Calculated properties

| formula | symmetry | case | theory | remark | result |
|---|---|---|---|---|---|
| silicon-arsenic-antimony-selenium glass (9 at.% Si, 21 at.% As, 40 at.% Sb and 30 at.% Se) | - | - | r2SCAN+rVV10 | a learned potential made the glass | harmonic heat capacity (500 K) 0.269 J/(g K); harmonic heat capacity (600 K) 0.271 J/(g K) |
| CoScTe | F-43m | - | r2SCAN | - | vibrational free energy (50 K) 35 meV/atom; vibrational free energy (100 K) 32 meV/atom; vibrational free energy (200 K) 17 meV/atom; vibrational free energy (298 K) -9 meV/atom; vibrational free energy (600 K) -130 meV/atom; vibrational free energy (1000 K) -351 meV/atom |
| amorphous SiO₁.₇₁N₀.₁₉–1L-MoS₂ interface | - | - | dielectric-dependent PBE0 | a learned potential made the glass; this method failed its lab check | computed insulator gap 8.546 eV |
| Ba₂ZnZrTe₅ | Cmc2₁ | - | r2SCAN+rVV10 | - | distance to the next valence band 0.00 eV |
| Am₃O₄Br | Cmcm | - | r2SCAN | - | mean Bader charge (Am) 2.01 e; mean Bader charge (O) -1.32 e; mean Bader charge (Br) -0.78 e |
| La₆CoIn₂ | I4/mmm | - | r2SCAN | - | volume 31.9 Å³/atom |
| Mn2ZnGa2 | C2/m | - | r2SCAN | - | net magnetic moment 0.00 μB/atom |
| K₂AgAuTe₂ | P-6m2 | 300 K | r2SCAN+rVV10 | - | median free path (heat carriers) 24 nm; median speed (heat carriers) 1.7 km/s; median lifetime (heat carriers) 12 ps |
| MnUSe₃ | Cmcm | - | r2SCAN | - | computed band gap 0.36 eV |
| Pd₂Sn₂Se₅S | Cm | - | r2SCAN+rVV10 | - | mean distance from Se to its 2 nearest neighbours 2.479 Å; mean distance from S to its 2 nearest neighbours 2.416 Å |
| Ca2In2S5 | P-3m1 | - | r2SCAN+rVV10 | - | shear modulus 17.4 GPa; Young's modulus 46.0 GPa; Poisson ratio 0.32; density 3.48 g/cm³; hydrostatic bulk modulus 41.3 GPa; universal anisotropy index 0.75 |
| Sc₅Co₄Si | P4/mmm | - | HSE06 | - | density of states within about 0.2 eV of the Fermi level 0.296 states/eV per atom; shear modulus (Hill average) 68.41 GPa; Young's modulus (Hill average) 162.4 GPa; elastic constant C11 157.0 GPa; elastic constant C12 48.68 GPa; elastic constant C13 48.72 GPa |
| Na3ScF6 | Fm-3m | - | HSE06 | - | computed smallest direct gap 7.743 eV; median energy of the optical transitions 13.90 eV |
| spinel zinc rhodate | - | - | r2SCAN | - | energy above hull 0.0 meV/atom; cohesive energy 4.53 eV/atom; density 7.20 g/cm³ |
| Fe₂OsO₆ | P4₂/mnm | - | r2SCAN+U | - | volume 10.5 Å³/atom |
| cubic Rb₂Se(111)/corundum-type Cr₂O₃(0001) | - | - | r2SCAN+rVV10 with HSE06 band edges | - | valence offset (film less substrate) 0.910 eV; conduction offset (film less substrate) -1.00 eV |
| CsMn(HSO₄)(SO₄)·2H₂O | P1 | - | HSE06 | - | sizes of the largest moments within atomic spheres (Mn) 4.26 μB |
| Ni2Ir | C2/m | - | r2SCAN | - | bulk modulus 246 GPa |
| AuSe₂Br₆ | P-1 | - | r2SCAN+rVV10 | - | computed band gap 0.17 eV |
| Ag₂Ga₂Te₃S | C2 | - | r2SCAN+rVV10 and r2SCAN | signs depend on the cell's orientation | piezoelectric stress coefficient (e14) -0.12 C/m²; piezoelectric stress coefficient (e16) -0.06 C/m²; piezoelectric stress coefficient (e21) -0.03 C/m²; piezoelectric stress coefficient (e22) 0.06 C/m²; piezoelectric stress coefficient (e23) 0.36 C/m²; piezoelectric stress coefficient (e25) 0.07 C/m² |
| gallium monoselenide | C2/m | Se vacancy (VSe), Wyckoff 4i, at 0.34 0 0.94 in direct coordinates | r2SCAN+rVV10 with HSE06 band edges | further charges may be stable | emission width at 300 K (hole capture at charge -1) 0.35 eV |
| Hf2Rh2SbAs | Pm | - | r2SCAN | - | energy above hull 17 meV/atom; cohesive energy 5.88 eV/atom; density 10.79 g/cm³; formation energy with spin-orbit coupling -1.045 eV/atom |
| Si₂₃.₈P₆Ca₃.₇O₆₆.₄ glass | - | - | r2SCAN+rVV10 | a learned potential made the glass | harmonic heat capacity (500 K) 0.950 J/(g K); harmonic heat capacity (600 K) 1.01 J/(g K) |
| La2Zn12Al5 | R-3m | - | r2SCAN | - | field gradient Vzz (La) 0.10 ×10²¹ V/m²; field gradient's asymmetry (La) 0.00; quadrupole coupling size (La) 0.501 MHz; highest NQR line (La) 0.107 MHz |
| potassium lead hexanitronickelate(II) | Fm-3 | - | r2SCAN+U and HSE06 | - | static dielectric constant 8.4 |
| Sc₆OsTe₂ | P-62m | - | r2SCAN | - | field gradient Vzz (Te) -6.98 ×10²¹ V/m²; field gradient's asymmetry (Te) 0.00 |
| BaSrPt₂Ga₂ | P-3m1 | - | optB86b-vdW | - | density of states within about 0.4 eV of the Fermi level 0.670 states/eV per atom |
| AgCu₂PS₄ | Pmn2₁ | vanadium substituting for Cu | r2SCAN with HSE06 band edges | - | transition level above valence band (-2/-3) 2.31 eV; transition level below conduction band (-2/-3) 0.11 eV |
| NaMgVO₄ | Cmcm | - | r2SCAN | - | formation energy -2.70 eV/atom |
| YAlC | Cmcm | - | r2SCAN+rVV10 | - | unscreened plasma energy of free electrons 2.76 eV; least unscreened plasma energy over polarisations 2.33 eV; lowest plasmon 16.76 eV; sunlight absorbed by an opaque piece 57 %; daylight through a 10 nm film 33 %; width of hyperbolic range 0.00 eV |
| NiAuBi₃ | P2₁/m | shear strain of +2.25% between the [010] and [001] directions | r2SCAN | - | mean distance to the nearest neighbour 2.738 Å; shortest distance from Ni to its first shell of neighbours 2.601 Å; longest distance from Ni to its first shell of neighbours 2.864 Å |
| barium indium oxide | I-42m | - | r2SCAN | - | electronic permittivity 4.14; ionic permittivity 12.1; refractive index 2.04; birefringence 0.032; reflectance below the gap 0.116; electronic polarisability 19.1 Å³ per formula unit |